Formula, Space group, Theory, Remark, M_tot [μB per formula unit]
Ti2Ni5Pd, "Cmcm, no. 63", DFT-PBE, -, 0.00
Fe2CoIr3, Cmmm, DFT (r2SCAN), -, 0.00
rosiaite-type PbSb2O6, -, DFT (r2SCAN), -, 0.00
K3AsSe3, "P2_13, no. 198", r²SCAN+rVV10, -, 0.00
anti-Ruddlesden-Popper Ba4Sb2O, "I4/mmm, no. 139", r²SCAN+rVV10, -, 0.00
Sc6Al2O, "Fm-3m, no. 225", BEEF-vdW, -, 0.00
TaMoCo, "I4mm, no. 107", DFT (LDA), another spin order may be lower, 0.99
Na2Ta4W5H11, "P2/m, no. 10", DFT (r2SCAN), -, 0.00
Cu2CoSiS4, "Pc, no. 7", HSE12s, not the ground state, 3.00
Ti4MoCu3, P4/mmm, OFR2, other calculations of this phase find no net moment, 2.11
Mg3Al2N4, P63/mmc, hybrid DFT (HSE06), -, 0.00
CsSn2Br4Cl, "I4/mcm, no. 140", r²SCAN+rVV10, -, 0.00
Mg3Fe2Ga, "Fd-3m, no. 227", DFT-PBE, other calculations of this phase find no net moment, 4.40
P3O4F5, "Cm, no. 8", r²SCAN+D4, -, 0.00
Ca2YNi, "Cmcm, no. 63", DFT (r2SCAN), -, 0.00
Cs2TcO3F3, "P6_3mc, no. 186", r²SCAN+rVV10, -, 0.00
Li4Co3O8, "P4_132, no. 213", r²SCAN+U, -, 0.00
spinel CdAl2O4, Fd-3m, r²SCAN+rVV10, -, 0.00
rhombohedral CaUO4, -, DFT-PBE, -, 0.00
stannite-type CuMn2InSe4, "I-42m, no. 121", DFT (r2SCAN), -, 0.00
Cu2WS4, P-42m, HSE06+D3, -, 0.00
LiEu2Ir, "Fm-3m, no. 225", DFT (r2SCAN), -, 14.01
CuZn2AlTe4, "I-4, no. 82", r²SCAN+rVV10, -, 0.00
CoAg, Pm-3m, DFT-PBEsol, another spin order may be lower, 1.71
RbAgSe2, P4/mbm, HSEsol, -, 0.00
P4OS4, "P2_1, no. 4", r²SCAN+D4, -, 0.00
Hf3Mo2Si3, "P6_3/mcm, no. 193", DFT (r2SCAN), -, 0.00
Sr8Bi4OF2, "I4/mmm, no. 139", r²SCAN+rVV10, -, 0.00
MoHgB, "Imma, no. 74", PBE0, -, 0.00
KW19N30, P-62m, DFT (r2SCAN), -, 0.00
Fe6Pd3PtNi4, "P1, no. 1", hybrid DFT (HSE06), "doubtful: the cells may be in different spin or electronic states, so their differences needn't come from the stated change; another spin order may be lower", 23.52
Sc2Co, "I4/mcm, no. 140", r²SCAN0, -, 0.07